DFT results

According to GGA-PBEsol, spinel CuCr2Se4 has a plasma energy (carriers by spin, majority) of 1.2 eV, a states at Fermi level (carriers by spin, majority) of 0.23 per eV per atom, an electron phonon coupling lambda (carriers by spin, majority) of 0.48, a transport electron phonon coupling (carriers by spin, majority) of 0.47, a plasma energy (carriers by spin, minority) of 1.0 eV and a states at Fermi level (carriers by spin, minority) of 0.049 per eV per atom.
According to r²SCAN, Ba3Al2Ge2 (Immm) has a plasma energy of 2.1 eV, a root mean square Fermi speed of 0.36 ×10⁶ m/s, a coupling weighted logarithmic mean phonon energy of 13 meV, a coupling weighted root mean square phonon energy of 17 meV, a lambda times mean square phonon energy of 96 meV² and a phonon energy below which half of lambda lies of 12 meV.
According to PBEsol + spin-orbit coupling, ordered Zr0.25Ti0.75Sb0.5P0.5 (P3m1) has a plasma energy (a) of 2.2 eV and a plasma energy (c) of 1.8 eV.
At the PBEsol + spin-orbit coupling level, Hf3B4 (Immm) shows a plasma energy of 4.3 eV, a root mean square Fermi speed of 0.49 ×10⁶ m/s, a coupling weighted logarithmic mean phonon energy of 28 meV, a coupling weighted root mean square phonon energy of 43 meV, a lambda times mean square phonon energy of 490 meV² and a phonon energy below which half of lambda lies of 20 meV.
According to GGA-PBEsol, Co23B6 (Fm-3m) has a plasma energy (carriers by spin, majority) of 2.2 eV, a states at Fermi level (carriers by spin, majority) of 0.17 per eV per atom, an electron phonon coupling lambda (carriers by spin, majority) of 0.12, a transport electron phonon coupling (carriers by spin, majority) of 0.12, a plasma energy (carriers by spin, minority) of 1.7 eV and a states at Fermi level (carriers by spin, minority) of 0.78 per eV per atom.
According to r²SCAN, Zr2InN (R-3m) has a plasma energy (a) of 4.0 eV and a plasma energy (c) of 3.8 eV.
According to PBEsol + spin-orbit coupling, HfPdAs (P-62m) has a plasma energy (a) of 2.5 eV and a plasma energy (c) of 3.1 eV.
According to r²SCAN, NdIrSi3 (I4mm) has a plasma energy of 4.1 eV, a root mean square Fermi speed of 0.64 ×10⁶ m/s, a states of both spins at Fermi level of 0.27 per eV per atom, an electron phonon coupling lambda of 0.44, a transport electron phonon coupling of 0.43 and a phonon energy below which half of the transport coupling lies of 18 meV.